We ran r2SCAN and r2SCAN+rVV10 on ordered GeSe0.25S0.75 (P-1, No. 2) and found that its εs is 18.4.
When lithium gallium nitride (Ia-3, No. 206) is calculated with r²SCAN, the εs is 10.7.
We ran r²SCAN on ScAlTiO5 (Pnma, No. 62) and found that its εs is 15.2.
When Fr2AgBiBr2Cl4 (I4/mmm, No. 139) is calculated with r²SCAN, the εs is 11.2.
We ran r²SCAN on Ag4HgGe2S7 (Cc, No. 9) and found that its εs is 13.4.
We ran r²SCAN on Zn2PdO4 (Imma, No. 74) and found that its εs is 12.1.
We ran r²SCAN on NaAg2BiBr3Cl3 (P1) and found that its εs is 12.1.
When CFTS (P-42m, No. 111) is calculated with r2SCAN+U and PBEsol+U, the εs is 13.5.
When potassium tetrafluoromanganate(III) (P2_1/c, No. 14) is calculated with r2SCAN+U and HSE06, the εs is 6.3.
When scotlandite (lead sulfite) is calculated with r²SCAN, the εs is 35.0. Experiment gives PbSO3 (phase not stated) a static permittivity of 17.9.
We ran r²SCAN on Sr2RuH6 (Fm-3m) (+2% biaxial strain in the (001) plane) and found that its εs is 10.4.
We ran GGA-PBEsol on ordered SrS0.2Se0.8 (I4/mmm, No. 139) (under an applied pressure of 1 GPa) and found that its εs is 11.3.
We ran PBE0 on Mn4Nb2O9 (P-3c1, No. 165) and found that its εs is 18.5. When it is measured, the static permittivity is 16 (at microwave frequency).
We ran GGA-PBEsol on RbCuMgS2 (Cmme, No. 67) and found that its εs is 11.4.
We ran r²SCAN on LiScPb2O6 (R3, No. 146) (+0.8% uniaxial deformation along [11-20]) and found that its εs is 18.0.
We ran GGA-PBEsol on ordered Mg0.2Cd0.8S0.4Se0.6 (Imm2, No. 44) (biaxially strained by +3% in the (001) plane, cell otherwise fixed) (remark: doubtful) and found that its εs is 10.8.